First-principles data

We ran r2SCAN on the 193Ir Mössbauer spectrum of Ti6IrIn (space group Pm-3) and found that its Ir Mössbauer isomer shift with respect to iridium metal is 1.73 mm/s.
When Pt2Ni2Ge3Si (space group No. 6) is calculated with LDA, the N(E) within ~0.2 eV of EF is 0.361 states/eV per atom.
When Ac2MgVO6 (space group No. 148) is calculated with HSE06, the calculated bandgap energy is 2.78 eV.
We ran r2SCAN on Sc3ZrSn2N2 (space group P3m1) and found that its mean atoms-in-molecules (AIM) basin volume for Sc is 10.7 Å³, its mean atoms-in-molecules (AIM) basin volume for Zr is 14.9 Å³, its mean atoms-in-molecules (AIM) basin volume for Sn is 29.9 Å³ and its mean atoms-in-molecules (AIM) basin volume for N is 14.5 Å³.
We ran r2SCAN on Ba2TmRuO6 (space group Fm-3m) and found that its oxygen electric field gradient (EFG) asymmetry parameter is 0.04, its O quadrupolar coupling constant CQ (absolute value) is 3.34 MHz and its O NQR frequency ν_NQR (highest line) is 1.00 MHz.
We ran vdW-DF-cx on InPCl6 (space group No. 149) and found that its lowest optical phonon frequency at Γ (imaginary shown as negative) is 43.20 1/cm.
We ran r2SCAN+U+rVV10 on C4H8CrO5 (space group C2/c) and found that its Weiss temperature is -2160 K.
When CuFeRh4Se8 (space group No. 216) is calculated with r2SCAN shifted to the HSE06 gap, the direct absorption coefficient at 589 nm is 42 per μm and the theoretical maximum power conversion efficiency of a 0.5 μm thick solar cell from direct absorption is 27.8 %.
When RaFe2F7 (space group P-1) is calculated with r2SCAN+U, the n(Fe 3d) per atom summed over filled states is 5.8, the centre of gravity of the occupied Fe 3d states with respect to the top of the valence band is -5.62 eV, the n(F 2p) per atom summed over filled states is 5.7 and the centre of gravity of the occupied F 2p states with respect to the top of the valence band is -5.28 eV.
When In2SiCl6 (space group No. 225) is calculated with PBEsol, the refractive index √ε∞ (PBEsol) is 2.11 and the minimum phonon energy ħω at q = k_CBM − k_VBM is 3.0 meV.
We ran r2SCAN on La3IrGa (space group No. 2) and found that its single-crystal elastic constant C45 is -2.3 GPa, its single-crystal elastic constant C46 is -0.8 GPa and its single-crystal elastic constant C56 is -3.8 GPa.
We ran G0W0@r2SCAN (with r2SCAN's spin-orbit coupling added) on Ba2SrAu2Al2O5 (space group No. 1) and found that its calculated smallest direct gap from G0W0 with spin-orbit coupling is 0.74 eV and its calculated energy of the minimum direct gap above Eg in G₀W₀ with SO coupling is 0.11 eV.
We ran HSE06 on TiCuZnCd (space group No. 47) and found that its atomic volume is 16.0 Å³/atom.
When BaPdIn2Sn (space group No. 107) is calculated with r2SCAN, the incompressibility is 57 GPa.
When BaZnBi3 (space group No. 31) is calculated with r2SCAN+rVV10, the colour parameter L* is 77, the CIELAB a* is 1, the CIE b* is 5 and the C* (CIELAB color) is 5.
When Ta2VMn (space group No. 123) is calculated with r2SCAN, the colour parameter L* is 79, the CIELAB a* is -1, the CIE b* is 1 and the C* (CIELAB color) is 2.
We ran r2SCAN+rVV10 shifted to the HSE06 gap on Sr5As3F (space group I4/mcm) and found that its long-wavelength refractive index is 2.76, its optical dielectric constant is 7.64, its 589 nm refractive index is 3.33, its static electronic birefringence is 0.066, its Δn(589 nm) is 0.059 and its absorption threshold for vertical transitions at α = 1 μm⁻¹ is 1.66 eV.
When TaV2C2 (space group R-3m) is calculated with r2SCAN, the lowest optical phonon frequency at Γ (imaginary shown as negative) is 159.8 1/cm.
We ran r2SCAN on CaYIn4 (space group No. 47) and found that its atomic volume is 25.9 Å³/atom.
We ran r2SCAN+U on CaW2O6 (space group No. 1) and found that its single-crystal elastic constant C24 is 0.4 GPa, its single-crystal elastic constant C25 is 0.1 GPa, its single-crystal elastic constant C26 is 7.0 GPa, its single-crystal elastic constant C34 is 3.0 GPa, its single-crystal elastic constant C35 is -3.5 GPa and its single-crystal elastic constant C36 is 3.1 GPa.
We ran r2SCAN+SOC on lithium guanidinate (space group No. 14) and found that its r²SCAN energy gap with spin-orbit interaction is 4.86 eV.
We ran r2SCAN on a learned potential's paths on interstitial Au (Au_i) diffusion in SrAu3Ge (space group No. 129) (path: the easiest) and found that its migration energy ΔEm is 0.08 eV.
When crystalline Ta3WN4 on top of ZrO2, with 2 O/nm² at the interface is calculated with r2SCAN (remark: a learned potential made the glass; this method failed its lab check), the metal gate effective work function is 4.653 eV.
When Ba0.5Sr0.5Hf0.75Sn0.25O3/Sr0.5Pb0.5SnO3 on Ba0.5Sr0.5Hf0.75Sn0.25O3(001) is calculated with a dielectric-dependent hybrid+SOC, the valence band offset ΔEv (positive if lower in Sr0.5Pb0.5SnO3) is -0.872 eV, the calculated bandgap of Ba0.5Sr0.5Hf0.75Sn0.25O3 is 6.441 eV and the calculated bandgap of Sr0.5Pb0.5SnO3 is 3.136 eV.